We ran r2SCAN on MgPtAl in Pnma and found that its absolute value of the nuclear quadrupole coupling constant of aluminum is 4.42 MHz and its max. NQR freq. (Al) is 1.24 MHz.
When Cs$_2$SiAs$_2$ in Ibam is calculated with r2SCAN, the max. principal κ$_L$ (300 K, BTE, r2SCAN) is 2.18 W/m·K and the lattice thermal conductivity enhancement on isotopic purification at 300 K (r2SCAN) is 0.6 %.
When Ti3SiN in Cmcm is calculated with r2SCAN, the incompressibility is 189 GPa.
We ran r2SCAN on YTi2TaO8 in C2/m and found that its E$_{hull}$ is 98 meV/atom, its cohesive energy E$_c$ is 7.03 eV per atom, its D$_{calc}$ is 5.73 g cm⁻³ and its ΔH$_f$ (incl. SOC) is -3.348 eV per atom.
We ran r2SCAN with HSE06 band edges on the Ge vacancy in CuAlGeS$_4$ in I$\bar{4}$ (remark: further charges may be stable) and found that its unpaired-electron count n$_{unp}$ at a net charge of +1 is 1, its unpaired-electron count n$_{unp}$ at a net charge of 0 is 0.00, its unpaired-electron count n$_{unp}$ at a net charge of -1 is 1, its unpaired-electron count n$_{unp}$ at a net charge of -2 is 0.00 and its unpaired-electron count n$_{unp}$ at a net charge of -3 is 1.
When Ca2Ni3AgAs4 in P-4m2 is calculated with r2SCAN, the interband imaginary permittivity ε″ at 0.5 eV is 57, the interband imaginary permittivity ε″ at 0.75 eV is 57, the interband imaginary permittivity ε″ at 1 eV is 39, the interband imaginary permittivity ε″ at 1.25 eV is 26, the interband imaginary permittivity ε″ at 1.5 eV is 15 and the interband imaginary permittivity ε″ at 2 eV is 7.6.
When BaPd4B in P6/mmm is calculated with r2SCAN, the formation energy is -0.51 eV per atom.
We ran HSE06 on Hg2ZnCd3Se6 in P1 and found that its calculated band gap is 0.99 eV.
We ran r2SCAN+U on Tl$_2$SrPu$_3$O$_{12}$ in P$\bar{1}$ and found that its spontaneous magnetization is 0.077 T.
When RbCd$_4$As$_3$ in R$\bar{3}$m is calculated with r2SCAN+rVV10, the volume-normalized absorption cross section of a small nanosphere in water (400–700 nm) is 7.6 μm²/μm³ and the volume-normalized absorption cross section of a small nanosphere in water (700–1350 nm) is 2.4 μm²/μm³.
When Co$_3$(AsO$_4$)$_2$ (cobaltous arsenate) in P$\bar{1}$ is calculated with r2SCAN+U, the net magnetization is 0.00 μ_B/atom.
When IrCu$_4$Al$_5$ in P4/m is calculated with WC, the density of electronic states g(E) within roughly 0.2 eV on either side of the Fermi level is 0.244 states/eV per atom.
We ran HSE06+SOC on Cd$_2$TeSe in R3m and found that its ratio of a-axis electrical conductivity to relaxation time at 600 K without doping is 0.0015 ×10¹⁸ per Ω m s, its ratio of a-axis electrical conductivity to relaxation time at 900 K without doping is 0.034 ×10¹⁸ per Ω m s, its undoped conductivity σ along lattice vector c divided by scattering time τ at 600 K is 0.0011 ×10¹⁸ per Ω m s and its undoped conductivity σ along lattice vector c divided by scattering time τ at 900 K is 0.026 ×10¹⁸ per Ω m s.
We ran r2SCAN+rVV10 on PrAgSb$_2$ in P4/nmm and found that its minimum Ag–Sb interatomic distance is 2.86 angstrom, its NN Sb–Sb separation is 3.08 angstrom and its minimum Pr–Sb interatomic distance is 3.24 angstrom.
We ran r2SCAN on TlOsF$_6$ in R$\bar{3}$m and found that its E$_{hull}$ is 30 meV/atom, its cohesive energy E$_c$ is 4.01 eV per atom, its D$_{calc}$ is 6.25 g cm⁻³ and its ΔH$_f$ (incl. SOC) is -2.051 eV per atom.
We ran MACE-MPA-0 (machine-learned potential) on BaLaAg2Sn2 in P-3m1 and found that its average volume per atom is 29.6 Å3/atom.
When the (100) surface of CaMo$_2$O$_4$ in Fd$\bar{3}$m (terminated by a half layer of Mo over 2 O) is calculated with r2SCAN+U, the E$_{surf}$ is 2.20 J/m2.
When FrReCl$_6$ in C2/c is calculated with r2SCAN+rVV10, the total DOS at the Fermi energy calculated with SOC is 0.40 per eV per atom.
We ran HSE06+SOC on holes in K$_2$P$_3$ in Fmmm and found that its peak τ-scaled power factor σS²/τ at 300 K is 4.3 ×10¹⁰ W/(m K² s), its peak τ-scaled power factor σS²/τ at 600 K is 12 ×10¹⁰ W/(m K² s) and its peak τ-scaled power factor σS²/τ at 900 K is 18 ×10¹⁰ W/(m K² s).
When a thin film exposing the (001) face of Zr$_4$NbC$_4$ (~9 Å thick, indexed on the ordered crystal's axes, outermost C replaced by Si) is calculated with r2SCAN, the vacuum work function is 4.49 eV.
When KNa$_7$Pb$_2$O$_7$ in P2$_1$/c is calculated with r2SCAN, the CBM effective mass is 1.10 m₀.
When Na2Cu2MnSe4 in C2/m is calculated with r2SCAN+SOC, the Cu orbital magnetic moment (spin quantization axis along b) is -0.001 μB.
We ran r2SCAN on RuRh$_4$Ni$_5$ in P3m1 and found that its net magnetization is 0.55 μ_B/atom.
When Na4Sc3AlS8 in R-3m is calculated with r2SCAN+SOC, the band gap E$_g$ including spin-orbit coupling (r2SCAN) is 1.84 eV.